DFT results

Within EAM (force field), CsCl-type PdCu is found to have a volume of the unit cell (Z = 1) of 27.31 Å³.
Within PET-OMat-S (machine-learned potential), SrCaO2 [R-3m] is found to have a volume of the unit cell (hexagonal axes) of 190.3 Å³ and a number of formula units Z of 3.
Within B3LYP, NaScTi15O32 [Pmm2] is found to have a volume of the unit cell (49 atoms) of 731.6 Å³.
Within r²SCAN+U, LaMoO4 [P4/nmm] is found to have a volume of the unit cell of 176.5 Å³ and a number of formula units Z of 2.
ordered AlGaMg0.5Zn0.5O4 [Imm2] was studied in r²SCAN+rVV10, where its volume of the unit cell equals 275.0 Å³ and its number of atoms in the cell equals 28.
SnGeSeTe [Pm] was studied in LDA, where its volume of the unit cell equals 209.2 Å³ and its number of formula units Z equals 2.
PdTe2 [Pa-3] was studied in PBE, where its volume of the unit cell equals 298.9 Å³ and its number of atoms in the cell equals 12.
Ca2Sn2Te3Se [P2_1/m] was studied in r²SCAN+rVV10, where its volume of the unit cell equals 489.4 Å³ and its number of formula units Z equals 2.
AuAgIn3 [C2] was studied in r²SCAN, where its volume of the unit cell equals 457.7 Å³ and its number of atoms in the cell equals 20.
Within LDA, SiS [Cmc21] is found to have a volume of the unit cell (8 atoms) of 167.8 Å³.
LiSr2Ni16 [R3m] was studied in r²SCAN, where its volume of the unit cell (hexagonal axes, 57 atoms) equals 734.2 Å³.
Nb2Se3 [P2_1/m] was studied in r²SCAN, where its volume of the unit cell equals 206.5 Å³, its number of atoms in the cell equals 10 and its volume per atom equals 20.65 Å³.
Within PBE, ordered CoGe0.5Si0.5 [P2_1] is found to have a volume of the unit cell (8 atoms) of 93.23 Å³.
Eu5Ru2O12 [C2/m] was studied in r²SCAN, where its volume of the unit cell (38 atoms) equals 524.8 Å³ and its volume per atom equals 13.81 Å³.
Within SevenNet-l3i5+D3(BJ) (machine-learned potential), BiGaCS [R3m] is found to have a volume of the unit cell (hexagonal axes) of 259.7 Å³ and a number of formula units Z of 3.
atokite (SnPd3) was studied in BLYP, where its volume of the unit cell (4 atoms) equals 71.12 Å³.